First-principles data

Q: What does hybrid DFT (HSE06) give for ordered Zr1.5Ti0.5PbO2 (#38)?
A: The unit cell volume (20 atoms) is 325.8 Å³ and the volume per atom is 16.29 Å³.

Q: What does DFT (r2SCAN) give for SiGeO4 (#65)?
A: The unit cell volume is 103.0 Å³ and the number of formula units Z is 2.

Task: estimate the r2SCAN+D3(BJ) result for C12H14N4O6Hg (#2).
Answer: cell volume 356.8 Å³ and number of formula units Z 1

Task: estimate the PET-OMat-S (machine-learned potential) result for KRb2Ag3BiSb (#160).
Answer: unit cell volume (hexagonal axes) 849.1 Å³, number of atoms in the cell 24 and volume per atom 35.38 Å³

Task: estimate the DFT (r2SCAN) result for Hf4MoPd3 (#123).
Answer: unit cell volume 145.0 Å³, number of formula units Z 1 and volume per atom 18.12 Å³

Q: What does DFT-PBEsol give for BaPd2Ga (#166)?
A: The volume of the unit cell (hexagonal axes) is 276.5 Å³ and the number of atoms in the cell is 12.

Q: What does PET-OMAD-S (machine-learned potential) give for SiC (#156)?
A: The volume of the unit cell (Z = 5) is 103.5 Å³ and the volume per atom is 10.35 Å³.

Q: What does DFT (r2SCAN) give for BaPtAl6 (#123)?
A: The cell volume (8 atoms) is 165.0 Å³.